Calculated properties

According to HSE06, C$_{\mathrm{O}}$–Ga$_{\mathrm{i}}$ in β-Ga$_{2}$O$_{3}$ has a binding energy of the complex for C$_{\mathrm{O}}^{0}$ + Ga$_{\mathrm{i}}^{3+}$ → (C$_{\mathrm{O}}$–Ga$_{\mathrm{i}}$)$^{3+}$ (positive = bound) of 0.33 eV and a binding energy of the complex for C$_{\mathrm{O}}^{0}$ + Ga$_{\mathrm{i}}^{+}$ → (C$_{\mathrm{O}}$–Ga$_{\mathrm{i}}$)$^{+}$ (positive = bound) of 3.56 eV.